Li2PuSbS4 (space group P2/m)
functional: r2SCAN
hull distance: 40 meV/atom
cohesive energy Ec: 3.91 eV atom⁻¹
density: 5.01 g/cm3
ΔEf with SOC: -1.302 eV atom⁻¹

C11H14N2O3Pt (space group P-1, no. 2)
functional: r²SCAN+rVV10
hull distance: 245 meV/atom
cohesive energy Ec: 4.76 eV atom⁻¹
density: 2.39 g/cm3
ΔEf with SOC: -0.182 eV atom⁻¹

CaAgTeF (space group P4/nmm)
functional: r2SCAN
hull distance: 38 meV/atom
cohesive energy Ec: 4.10 eV atom⁻¹
density: 5.87 g/cm3
ΔEf with SOC: -2.070 eV atom⁻¹

Rb2Lu2(Te4O10)(TeO3)2 (space group P-1)
functional: r2SCAN
hull distance: 0.0 meV/atom
cohesive energy Ec: 4.46 eV atom⁻¹
density: 5.33 g/cm3
ΔEf with SOC: -1.782 eV atom⁻¹

Fe10OF19 (space group P1)
functional: r²SCAN+U
hull distance: 14 meV/atom
density: 4.28 g/cm3

Li2PaUN4 (space group I-4m2, no. 119)
functional: r2SCAN
hull distance: 0.0 meV/atom
cohesive energy Ec: 5.79 eV atom⁻¹
density: 8.21 g/cm3
ΔEf with SOC: -1.547 eV atom⁻¹

ReC2O2I2 (space group R-3, no. 148)
functional: r²SCAN+rVV10
hull distance: 185 meV/atom
cohesive energy Ec: 5.11 eV atom⁻¹
density: 4.96 g/cm3
ΔEf with SOC: -0.520 eV atom⁻¹

CsHSeO3 (space group P-1)
functional: r2SCAN
hull distance: 0.0 meV/atom
cohesive energy Ec: 3.63 eV atom⁻¹
density: 4.03 g/cm3

MgCoF5 (space group P21/c, no. 14)
functional: r²SCAN+U
hull distance: 48 meV/atom
density: 3.58 g/cm3

AcTeF (space group P63/mmc, no. 194)
functional: r²SCAN+rVV10
hull distance: 0.0 meV/atom
cohesive energy Ec: 5.58 eV atom⁻¹
density: 7.89 g/cm3
ΔEf with SOC: -3.166 eV atom⁻¹

Rb2OsO2Cl4 (space group I4/mmm)
functional: r²SCAN+rVV10
hull distance: 4 meV/atom
cohesive energy Ec: 3.90 eV atom⁻¹
density: 4.02 g/cm3
ΔEf with SOC: -1.548 eV atom⁻¹

Rb2K2HgAs2 (space group R-3m)
functional: r²SCAN+rVV10
hull distance: 4 meV/atom
cohesive energy Ec: 2.02 eV atom⁻¹
density: 3.60 g/cm3
ΔEf with SOC: -0.550 eV atom⁻¹

YOF (space group Fddd, no. 70)
functional: r2SCAN
hull distance: 64 meV/atom
cohesive energy Ec: 6.76 eV atom⁻¹
density: 4.77 g/cm3
experimental value: YOF (phase not stated): density 5.18 g/cm³

CsNaHgSe (space group P4/nmm, no. 129)
functional: r²SCAN+rVV10
hull distance: 99 meV/atom
cohesive energy Ec: 2.24 eV atom⁻¹
density: 5.37 g/cm3
ΔEf with SOC: -0.888 eV atom⁻¹

La4CoO8 (space group C2/c, no. 15)
functional: r²SCAN+U
hull distance: 63 meV/atom
density: 6.79 g/cm3

Ba2RhO3F (space group P4/nmm, no. 129)
functional: r2SCAN
hull distance: 58 meV/atom
cohesive energy Ec: 5.17 eV atom⁻¹
density: 6.57 g/cm3

Rb2NaNbSe4 (space group Fddd)
functional: r²SCAN+rVV10
hull distance: 39 meV/atom
cohesive energy Ec: 3.79 eV atom⁻¹
density: 3.65 g/cm3

Rb5AmO4 (space group Pmmn, no. 59)
functional: r²SCAN+rVV10
hull distance: 11 meV/atom
cohesive energy Ec: 3.53 eV atom⁻¹
density: 4.89 g/cm3
ΔEf with SOC: -1.742 eV atom⁻¹

Na2Cu(SeO4)2 (space group P-1, no. 2)
functional: r2SCAN
hull distance: 0.0 meV/atom
cohesive energy Ec: 3.74 eV atom⁻¹
density: 3.53 g/cm3

BaGa2Te4 (space group I422, no. 97)
functional: r²SCAN+rVV10
hull distance: 7 meV/atom
cohesive energy Ec: 3.54 eV atom⁻¹
density: 5.37 g/cm3
ΔEf with SOC: -0.918 eV atom⁻¹

SrFeO3 (space group C2/m)
functional: r²SCAN+U
hull distance: 148 meV/atom
density: 4.42 g/cm3
experimental value: SrFeO3 (perovskite, Pm-3m): density 5.488 g/cm³ (from unit-cell volume)

RbMnCmWO6 (space group P21)
functional: r²SCAN+U
hull distance: 12 meV/atom
density: 7.74 g/cm3
total magnetic moment: 2 μB per formula unit

TlSmTe2 (space group R-3m, no. 166)
functional: r²SCAN+rVV10
remark: 4f levels left out
hull distance: 0.0 meV/atom
density: 7.22 g/cm3
ΔEf with SOC: -1.215 eV atom⁻¹
experimental value: density 7.08 g/cm³ (α-NaFeO2 type, X-ray density)

Na3Dy2(BO3)3 (space group Amm2, no. 38)
functional: r2SCAN
remark: 4f levels left out
hull distance: 11 meV/atom
density: 5.07 g/cm3